{"compound": "Y4AgTeSe2", "space_group": "P2/m", "method": "r2SCAN+rVV10", "ρλ along the worst axis [×10⁻¹⁶ Ω m²]": 28.5}
{"compound": "ScZr5Al6", "space_group": "Immm", "method": "r²SCAN", "ρλ along the worst axis [×10⁻¹⁶ Ω m²]": 17.5}
{"compound": "Tb2Mo3Si4", "space_group": "P2_1/c", "method": "r²SCAN", "ρλ along the worst axis [×10⁻¹⁶ Ω m²]": 57.5}
{"compound": "Ni8Ge2As", "space_group": "C2/m", "method": "r²SCAN", "ρλ along the worst axis [×10⁻¹⁶ Ω m²]": 18.3}